DFT results

Q: What does r2SCAN meta-GGA give for WC-type molybdenum phosphide (under +2.4% shear between [112̄0] and [0001])?
A: The lowest optical phonon frequency at Γ (imaginary shown as negative) is 381.8 cm-1.

Task: estimate the PET-OMAD-S (machine-learned potential) result for Ta₃AlC₂ (space group P6₃/mmc, No. 194) (uniaxial [11̄00] strain of +1%).
Answer: lowest optical phonon frequency at Γ (imaginary shown as negative) 48.14 cm-1

Q: What does GGA-PBEsol give for Ba6ZrO8 (space group Fm-3m)?
A: The lowest optical phonon frequency at Γ (imaginary shown as negative) is 23.88 cm-1, the lattice thermal conductivity (κxx + κyy + κzz)/3 at 300 K is 1.703 W/(m·K) and the average lattice thermal conductivity of the isotopically pure crystal at 300 K is 1.704 W/(m·K).

Task: estimate the MACE-MPA-0 (machine-learned potential) result for Ti3Ga5 (space group Pmmm).
Answer: lowest optical phonon frequency at Γ (imaginary shown as negative) 101.9 cm-1

Task: estimate the r2SCAN meta-GGA result for CsLaTe₂ (space group P6₃/mmc, No. 194).
Answer: lowest optical phonon frequency at Γ (imaginary shown as negative) 25.43 cm-1, lattice thermal conductivity (κxx + κyy + κzz)/3 at 300 K 1.639 W/(m·K), κL perpendicular to c at 300 K 1.927 W/(m·K), κL,c(300 K) 1.063 W/(m·K) and average lattice thermal conductivity of the isotopically pure crystal at 300 K 1.645 W/(m·K)

Task: estimate the PET-MAD-S 1.6 (machine-learned potential) result for Zn2PbSiSbP3 (space group P1).
Answer: lowest optical phonon frequency at Γ (imaginary shown as negative) 66.94 cm-1

Task: estimate the PET-OMat-S (machine-learned potential) result for LiNbFeSn (space group F4̄3m, No. 216).
Answer: lowest optical phonon frequency at Γ (imaginary shown as negative) 188.2 cm-1

Task: estimate the r2SCAN meta-GGA result for V₂Fe (space group P3̄m1, No. 164) (cell parameters taken from V₂Ru).
Answer: lowest optical phonon frequency at Γ (imaginary shown as negative) 194.5 cm-1

Q: What does rVV10 give for As₂OSe₂ (space group C2/m, No. 12)?
A: The lowest optical phonon frequency at Γ (imaginary shown as negative) is -213.4 cm-1.

Task: estimate the r2SCAN meta-GGA result for ordered Sc₀.₅Al₀.₅N (space group Cmmm, No. 65).
Answer: lowest optical phonon frequency at Γ (imaginary shown as negative) 81.26 cm-1

Task: estimate the SevenNet-0 (machine-learned potential) result for cesium nitrate (CsNO₃) (space group R32, No. 155).
Answer: lowest optical phonon frequency at Γ (imaginary shown as negative) -49.12 cm-1

Task: estimate the GGA-PBEsol result for BaCdIn₃ (space group I4mm, No. 107).
Answer: lowest optical phonon frequency at Γ (imaginary shown as negative) 40.71 cm-1, phonon-limited basal-plane resistivity at 300 K 17.85 μΩ cm, phonon resistivity ρph parallel to c at T = 300 K 36.60 μΩ cm, electron-phonon mass enhancement parameter λ 0.448 and average distance an electron travels between collisions at 300 K 8.520 nm